r²SCAN+rVV10 run on Fr2ZnBr4 [P21/m] finished: EFG V_zz (Zn) = 1.61 ×10²¹ V/m², zinc electric field gradient (EFG) asymmetry parameter = 0.08, magnitude of the Zn quadrupole coupling constant = 4.74 MHz, highest Zn NQR frequency = 1.42 MHz